Compound & Symmetry & Theory & g(EF) [per eV per atom] \\
\hline
Mg5In5Ga2 & C2/m & r2SCAN & 0.38 \\
CaIn5S8 & F-43m & r2SCAN+rVV10 & 0.21 \\
VSeS & R-3m & r2SCAN+rVV10 & 0.32 \\
Sr3Ga3Al2 & Pnma & r2SCAN & 0.42 \\
Zr8O3N2 & C2/m & r2SCAN & 0.30 \\
BaAu2In & P63/mmc & r2SCAN & 0.51 \\
Ru2Si & C2/m & r2SCAN & 0.61 \\
SrAs3 & C2/m & r2SCAN+rVV10 & 0.059 \\
SrLaMg2Co & P4/mmm & r2SCAN & 0.52 \\
EuTh4As5 & C2/m & r2SCAN+rVV10 & 0.51 \\
CaTi2Rh2 & I4/mmm & r2SCAN & 0.86 \\
YFeRuP2 & I-4m2 & r2SCAN & 0.42 \\
Sc5Rh6Ga & Immm & r2SCAN & 0.21 \\
ZrNbNi & P21/m & r2SCAN & 0.60 \\
Ca2Pt7GaSi3 & I-4m2 & r2SCAN & 0.23 \\
NiInGa4 & P21/m & r2SCAN & 0.31 \\
MnRhIr3 & Cm & r2SCAN & 0.84 \\
Y4GaSe3 & Cmmm & r2SCAN & 0.36 \\
Ni5Si2 & C2/c & r2SCAN & 0.48 \\
ScRuAl2 & P21/m & r2SCAN & 0.43 \\
Y5Te7 & C2/m & r2SCAN+rVV10 & 0.23 \\
YbRuIrGe2 & I-4m2 & r2SCAN & 0.79 \\
Y2ScSn2 & P4/mbm & r2SCAN & 0.75 \\
Ba4LaPd3O12 & C2/m & r2SCAN & 0.43 \\